GaBP2 (P-4m2) was studied in DFT (PBE), where its unit cell volume equals 127.2 Å³ and its number of atoms in the cell equals 8.
NaSi5 (P-42_1m, tetragonal) was studied in DFT (r2SCAN), where its cell volume (Z = 2) equals 217.1 Å³ and its volume per atom equals 18.09 Å³.
Within BLYP, Ba2LuNbO6 (Fm-3m, cubic) is found to have a unit cell volume (Z = 4) of 625.1 Å³.
Within DFT (PBEsol), Y3IrCu2Al3 (P-62m, hexagonal) is found to have a unit cell volume of 168.9 Å³ and a number of atoms in the cell of 9.
Mn5Ga (Cmmm, orthorhombic) was studied in DFT (r2SCAN), where its volume of the unit cell equals 175.7 Å³, its number of atoms in the cell equals 12 and its volume per atom equals 14.64 Å³.
Within DFT (r2SCAN), dimanganese phosphide (Pnma, orthorhombic) is found to have a conventional cell volume of 143.9 Å³ and a number of formula units Z of 4.
BaCdOSe (P6_3mc, hexagonal) was studied in r2SCAN+rVV10, where its unit cell volume equals 199.9 Å³ and its number of formula units Z equals 2.
Ag2TeS3 (Cc, monoclinic) was studied in DFT (r2SCAN), where its unit cell volume equals 568.1 Å³, its number of formula units Z equals 4 and its volume per atom equals 23.67 Å³.
Nb3C (Pmmn, orthorhombic) was studied in DFT (r2SCAN), where its unit-cell volume equals 122.4 Å³ and its number of atoms in the cell equals 8.
Sr2SnTiO6 (P4/mmm, tetragonal) was studied in MACE-MPA-0 (machine-learned potential), where its unit cell volume equals 130.4 Å³ and its number of formula units Z equals 1.
Within DFT (r2SCAN), BaVO3 (P6_3/mmc, hexagonal) is found to have a volume of the unit cell (Z = 4) of 259.2 Å³.
Within DFT (r2SCAN), Mo2Ru5 (R-3m, rhombohedral) is found to have a cell volume V (hexagonal axes, 21 atoms) of 297.4 Å³.
TiMoGe2Si2 (Amm2) was studied in r2SCAN+SOC, where its unit cell volume equals 174.5 Å³ and its number of atoms in the cell equals 12.
Sb4As2Te3 (P-3m1, trigonal) was studied in r2SCAN+rVV10, where its cell volume (9 atoms) equals 259.6 Å³.
HgBiSb (P3m1, trigonal) was studied in DFT (r2SCAN), where its volume of the conventional unit cell (3 atoms) equals 95.46 Å³.
Ba2TiSnO6 (Fm-3m, cubic) was studied in PET-OMat-S+D3(BJ) (machine-learned potential), where its unit cell volume equals 545.0 Å³, its number of formula units Z equals 4 and its volume per atom equals 13.63 Å³.
Ni11Bi3As10 (R-3m, rhombohedral) was studied in DFT (r2SCAN), where its unit cell volume (hexagonal axes, Z = 6) equals 2339 Å³.
Within DFT (r2SCAN), A15 V3Sn is found to have a unit-cell volume (Z = 2) of 120.2 Å³ and a volume per atom of 15.02 Å³.
TaTiW2Mo2 (I4/mmm) was studied in DFT (PBEsol), where its unit cell volume equals 377.0 Å³ and its number of formula units Z equals 4.
Within DFT (LDA), indium(II) telluride (P6_3/mmc, hexagonal) is found to have a conventional cell volume of 268.7 Å³, a number of formula units Z of 4 and a volume per atom of 33.59 Å³.
Within DFT (PBEsol), Ta4N4SeS3 (I4mm, tetragonal) is found to have a unit cell volume (24 atoms) of 308.2 Å³.
Within DFT (r2SCAN), LiBa2In (Fm-3m, cubic) is found to have a cell volume V of 637.6 Å³ and a number of formula units Z of 4.
cubic strontium tin oxide was studied in DFT (PBEsol), where its cell volume (5 atoms) equals 67.12 Å³.
Within PBE+U, Rb2Nb4Cr2O13 (C2/m, monoclinic) is found to have a cell volume of 643.4 Å³ and a number of atoms in the cell of 42.